Li2SiS3 (Cmc21)
functional: DFT-r2SCAN
static dielectric constant: 6.7